r²SCAN + SOC run on Fe4Pd15Zn (P4/mmm) finished: magnetic anisotropy constant = -0.13 MJ/m³, magnetic anisotropy energy = -0.058 meV per magnetic atom, spin magnetisation = 0.73 T
DFT-HSE06 run on BaIr2Sn2 (I4/mmm) finished: density of states within about 0.2 eV of the Fermi level = 0.240 states/eV per atom
DFT-r2SCAN run on Sr2MgAu4Sn3 (P-4m2) finished: plasma frequency = 4.71 eV, rms Fermi velocity = 7.01 ×10⁵ m/s, resistivity times mean free path = 16.9 ×10⁻¹⁶ Ω m², lowest plasma frequency = 4.50 eV, highest plasma frequency = 4.81 eV, resistivity times mean free path along best axis = 15.6 ×10⁻¹⁶ Ω m²
r²SCAN + SOC run on alpha-Si3N4 (P31c), valence-band holes finished: highest power factor over relaxation time (300 K) = 17 ×10¹⁰ W/(m K² s), highest power factor over relaxation time (600 K) = 23 ×10¹⁰ W/(m K² s), highest power factor over relaxation time (900 K) = 25 ×10¹⁰ W/(m K² s)